We ran HSE06 hybrid DFT on migration of the vanadium interstitial in orthorhombic Si2N2O in Cmc21, No. 36 (charge state +2, unpaired electrons: 3) and found that its migration barrier along [0 0 1] is 0.64 eV.
When migration of the Cr interstitial in tetragonal SrTiO3 in I4/mcm, No. 140 (charge state +2, unpaired electrons: 4) is calculated with r2SCAN meta-GGA (remark: The search reached its limit of time before it had tried every likely hop, so a lower path is likelier than usual; The lowest form's or the saddle's largest moves, in the smaller cell and then in HSE06, add up to over 0.8 Å, so HSE06's value is less sure), the Em (3D) is 1.55 eV.
We ran HSE06 hybrid DFT on migration of the Ag interstitial in monoclinic ZrO2 (charge state +2, unpaired electrons: 1) (remark: this method missed its lab check) and found that its Em (3D) is 2.56 eV.
When migration of the Se interstitial in cubic ordered CdTe0.25Se0.75 in P-43m, No. 215 (path: the easiest) is calculated with r²SCAN+rVV10 on a learned potential's paths, the migration barrier is 0.46 eV.
We ran r2SCAN meta-GGA on migration of the Co interstitial in ordered crystalline InGaZnO4 in P2/m, No. 10 (charge state +2, unpaired electrons: 3) and found that its migration barrier along [0 1 0] is 0.30 eV and its (0 0 1) in-plane migration barrier (upper bound) is 0.70 eV.
When migration of the W interstitial in corundum Al2O3 in R-3c, No. 167 (charge state +2, unpaired electrons: 2) is calculated with r2SCAN meta-GGA (remark: 1 of the search's elastic bands or relaxations gave no result, which could hide a lower path), the migration barrier along [0 0 1] is 3.85 eV and the three-dimensional diffusion barrier (upper limit) is 4.00 eV.
We ran CCSD(T) embedded in RPA+ on migration of the He interstitial in ordered zincblende Si0.5Ge0.5 (charge state 0) (remark: The region's orbitals weren't clearly set apart from the rest in both structures, so the two regions may not be alike; The program warned of embedding_orbital_count_uncertain) and found that its Em (3D) is 0.72 eV.
When Ag migration by the interstitial mechanism in GaP (zinc-blende, charge +1) is calculated with RPA+ on r²SCAN's orbitals, the Em (3D) is 0.37 eV.